Computed values

r²SCAN+rVV10 run on triclinic AgTlSnCl5F in P1 finished: largest Tl–ligand distance in the first coordination shell = 2.615 Å